Computed values

crystal  space group  method  result
Zn$_{2}$HgCdTe$_{3}$Se  Cm, no. 8  PET-OMat-S (machine-learned potential)  volume of the conventional unit cell 503.1 Å³; number of atoms in the cell 16; volume per atom 31.45 Å³
L12 Pd$_{3}$Ti  -  PBE  volume of the conventional unit cell (Z = 1) 60.53 Å³
Ge$_{2}$S  Cmcm, no. 63  r2SCAN+D4  volume of the conventional unit cell 277.8 Å³; number of atoms in the cell 12
CrBe$_{4}$O$_{5}$  P4$_{2}$/mmc, no. 131  r2SCAN+U  volume of the conventional unit cell 153.8 Å³; number of atoms in the cell 20
B2 AlRu  Pm$\bar{3}$m, no. 221  revPBE  volume of the conventional unit cell (Z = 1) 27.38 Å³; volume per atom 13.69 Å³
CeLi$_{8}$C  I4/mmm, no. 139  r2SCAN  volume of the conventional unit cell 404.8 Å³; number of formula units Z 2
AlPtFe  Cmcm, no. 63  r2SCAN  volume of the conventional unit cell 163.8 Å³; number of atoms in the cell 12
AgK$_{2}$As  Cmcm, no. 63  PBE  volume of the conventional unit cell 493.8 Å³; number of formula units Z 4
AgPd$_{3}$Sr$_{2}$As$_{4}$  P$\bar{4}$m2, no. 115  r2SCAN  volume of the conventional unit cell 204.5 Å³; number of formula units Z 1
Ga$_{2}$InN$_{3}$  P6$_{3}$mc, no. 186  r2SCAN  volume of the conventional unit cell (12 atoms) 152.8 Å³; volume per atom 12.73 Å³
MoW$_{2}$NbS$_{8}$  Imm2, no. 44  PBE+D3(BJ)  volume of the conventional unit cell (Z = 2) 421.8 Å³
Sn$_{4}$Pt$_{8}$Hf$_{7}$Sb$_{4}$  I$\bar{4}$m2, no. 119  r2SCAN+rVV10  volume of the conventional unit cell 1005 Å³; number of formula units Z 2
In$_{4}$HgAs$_{4}$Te  R3m, no. 160  SevenNet-l3i5+D3(BJ) (machine-learned potential)  volume of the conventional unit cell (hexagonal axes, Z = 3) 892.6 Å³; volume per atom 29.75 Å³
ScHCl$_{2}$  P6$_{3}$/mmc, no. 194  r2SCAN+rVV10  volume of the conventional unit cell 134.2 Å³; number of formula units Z 2; volume per atom 16.77 Å³
Bi$_{2}$VZr$_{3}$Sc$_{3}$  P$\bar{6}$2m, no. 189  HSE06  volume of the conventional unit cell 204.0 Å³; number of formula units Z 1
Al$_{8}$YSc$_{3}$  P3m1, no. 156  r2SCAN+SOC  volume of the conventional unit cell (12 atoms) 222.6 Å³
BiSbS$_{3}$  C2/m, no. 12  PBEsol  volume of the conventional unit cell 478.3 Å³; number of atoms in the cell 20
FeSrSbO$_{5}$  C2/c, no. 15  HSE06  volume of the conventional unit cell (Z = 4) 440.0 Å³
CoRuSi$_{2}$  P4/mmm, no. 123  AM05  volume of the conventional unit cell 45.34 Å³; number of formula units Z 1
α-Li$_{3}$N  -  PBE  volume of the conventional unit cell 44.24 Å³; number of formula units Z 1
NbGe$_{2}$  P6$_{2}$22, no. 180  PBEsol  volume of the conventional unit cell (9 atoms) 142.8 Å³
SnH6S2Cl6  P321  r2SCAN+rVV10  volume of the conventional unit cell 267.3 Å³; number of formula units Z 1
Al$_{22}$ZnZrAs$_{24}$  P3m1, no. 156  r2SCAN  volume of the conventional unit cell 1110 Å³; number of formula units Z 1
TaInSe$_{4}$  P2/c, no. 13  HSE06  volume of the conventional unit cell (Z = 2) 298.7 Å³